First-principles data

Task: estimate the r2SCAN+rVV10 result for LiNiF3 in No. 1.
Answer: E_f -2.6 eV atom⁻¹

Q: What does r2SCAN meta-GGA give for FePt3 in No. 139?
A: The ρ is 18.09 g/cc, the formation energy ΔEcp relative to the most competing phases is 49 meV/atom, the cohesive energy per atom is 5.68 eV atom⁻¹ and the Fermi-level density of states is 0.78 per eV per atom.
When FePt3 (isoferroplatinum, Pm-3m) is measured, the density is 18.42 g/cm³ (calculated from X-ray cell).

Task: estimate the r2SCAN+rVV10 result for CsCl4 in No. 141.
Answer: magnetic moment per atom 0.0 μ_B/atom

Task: estimate the r2SCAN+rVV10 result for CaAg2Te2 in No. 164.
Answer: ρ 6.28 g/cc, formation energy ΔEcp relative to the most competing phases 23 meV/atom and cohesive energy per atom 3.51 eV atom⁻¹